formula  space group  functional  remark  result
rhombohedral ordered Al$_{0.25}$Ga$_{0.75}$P  R3m, rhombohedral  GFN1-xTB (tight binding)  -  unit cell volume (hexagonal axes) 532.9 Å³; number of atoms in the cell 24
tetragonal K1 Sn1 Te5 Tl1  I4/mcm, tetragonal  r2SCAN+rVV10  -  unit cell volume 1082 Å³; number of formula units Z 4
orthorhombic Mg4 S1 Se2 Te1  Aem2, orthorhombic  BLYP  -  unit cell volume (32 atoms) 910.3 Å³; volume per atom 28.45 Å³
KFeO3  I4132  r2SCAN+U  -  conventional cell volume (Z = 8) 489.6 Å³; volume per atom 12.24 Å³
Ni6Sn5  C2/c  DFT-r2SCAN  -  unit-cell volume (44 atoms) 705.8 Å³
ullmannite-type BiIrTe  -  DFT-r2SCAN  -  cell volume V 283.3 Å³; number of atoms in the cell 12
orthorhombic Si4 V1  C222, orthorhombic  DFT-r2SCAN  -  unit-cell volume (30 atoms) 442.8 Å³
monoclinic C$_8$H$_{20}$AuF$_6$N$_4$P  C2/m, monoclinic  r2SCAN+rVV10  -  unit cell volume (Z = 2) 713.6 Å³
rhombohedral Cl2 P2 Ta1 Y1  R-3m, rhombohedral  PET-OMat-S (machine-learned potential)  -  volume of the unit cell (hexagonal axes) 395.1 Å³; number of formula units Z 3
orthorhombic Al3 As4 Ga5 Sb4  Amm2, orthorhombic  PET-OMat-S (machine-learned potential)  -  cell volume 858.6 Å³; number of atoms in the cell 32
orthorhombic Cu1 La2 Mg4 Pt1  Amm2, orthorhombic  PET-OMAD-S (machine-learned potential)  -  unit cell volume (16 atoms) 365.5 Å³; volume per atom 22.84 Å³
orthorhombic O1 Pb1 S1  P2$_1$2$_1$2, orthorhombic  MACE-MPA-0 (machine-learned potential)  doubtful: it relaxed to a cell whose proportions differ from the given one's by over 8%  volume of the unit cell 274.5 Å³; number of atoms in the cell 12